First-principles data

Calculations on Ca2LaAu (Cmcm) with r2SCAN yield a T_MF of 9.8 K and a Weiss temperature of 9.7 K.